First-principles data

## KLu(SO₄)₂ (space group No. 148)
r²SCAN results
net moment per formula unit: 0.00 μB

## Sr2CuMn3P4 (space group P-4m2)
SOGGA11 results
remark: another spin order may be lower
total magnetic moment: 11.25 μB/formula unit

## Cu₂HgSnTe₂Se₂ (space group No. 5)
r2SCAN+rVV10 results
total magnetic moment per formula unit: 0.00 μB

## NiTcO3 (space group R3c)
r2SCAN+U results
net magnetic moment: 0.00 μB/formula unit

## Mo₂AlSb₃ (space group No. 115)
r²SCAN results
remark: another spin order may be lower
magnetic moment: 1.59 μB per formula unit

## NaCr₅S₈ (space group No. 10)
r²SCAN results
total magnetic moment: 9.00 μB/formula unit

## Ba₈RhIr₂ (space group No. 12)
r2SCAN+rVV10 results
magnetic moment: 0.71 μB per formula unit

## RbSm₂CuSe₄ (space group No. 63)
r²SCAN results
remark: 4f moments left out
net magnetisation per formula unit: 0.00 Bohr magnetons

## NaBiMnCl6 (space group P-31c)
r2SCAN+U+rVV10 results
net magnetic moment: 0.00 μB/formula unit

## CaPd₂Ge₂ (space group No. 139)
r²SCAN results
net magnetisation: 0.00 μB per formula unit

## MnFe₂Co₂ (space group No. 12)
PBE results
remark: another spin order may be lower
magnetic moment: 11.4 μB per formula unit

## Cr₄SbSe₈ (space group No. 166)
r²SCAN results
net moment: 11.02 μB/formula unit

## Ta₅VB₄ (space group No. 164)
PBE results
net moment per formula unit: 0.00 μB

## K₂TaI₂Br₄ (space group No. 2)
r2SCAN+rVV10 results
magnetic moment per formula unit: 0.00 μB

## HfSiS₄ (space group No. 12)
r²SCAN results
net magnetisation: 0.00 μB per formula unit

## Ba₂ZnBi₂ (space group No. 72)
PBEsol results
magnetic moment: 0.00 μB per formula unit